Simulation summary

r2SCAN meta-GGA run on L21 AlTaNi₂ finished: rms displacement along one axis at 298 K (Ni) = 0.105 Å, rms displacement along one axis at 298 K (Ta) = 0.068 Å, rms displacement along one axis at 298 K (Al) = 0.074 Å
r2SCAN meta-GGA run on TiSc₄N₄ (I4/m, no. 87) finished: rms displacement along one axis at 298 K (Sc) = 0.056 Å, rms displacement along one axis at 298 K (Ti) = 0.061 Å, rms displacement along one axis at 298 K (N) = 0.064 Å
r2SCAN+rVV10 run on Ba₄SeS₃ (Cmmm, no. 65) finished: rms displacement along one axis at 298 K (Ba) = 0.100 Å, rms displacement along one axis at 298 K (Se) = 0.102 Å, rms displacement along one axis at 298 K (S) = 0.106 Å
r2SCAN meta-GGA run on SnO₄Se (Ima2, no. 46) finished: rms displacement along one axis at 298 K (Sn) = 0.075 Å, rms displacement along one axis at 298 K (Se) = 0.086 Å, rms displacement along one axis at 298 K (O) = 0.123 Å
r2SCAN meta-GGA run on Cu₂Mg₂Sr₃P₄ (P3̄m1, no. 164) finished: rms displacement along one axis at 298 K (Sr) = 0.088 Å, rms displacement along one axis at 298 K (Mg) = 0.089 Å, rms displacement along one axis at 298 K (Cu) = 0.096 Å, rms displacement along one axis at 298 K (P) = 0.083 Å
r2SCAN meta-GGA run on LaCoSi3 (I4mm) finished: rms displacement along one axis at 298 K (La) = 0.069 Å, rms displacement along one axis at 298 K (Co) = 0.064 Å, rms displacement along one axis at 298 K (Si) = 0.080 Å
r2SCAN+rVV10 run on ScCoCsSe₃ (Cmcm, no. 63) finished: rms displacement along one axis at 298 K (Cs) = 0.141 Å, rms displacement along one axis at 298 K (Co) = 0.109 Å, rms displacement along one axis at 298 K (Sc) = 0.104 Å, rms displacement along one axis at 298 K (Se) = 0.104 Å
r2SCAN meta-GGA run on Cr₂Ba₃S₆ (R3̄c, no. 167) finished: rms displacement along one axis at 298 K (Ba) = 0.100 Å, rms displacement along one axis at 298 K (Cr) = 0.082 Å, rms displacement along one axis at 298 K (S) = 0.093 Å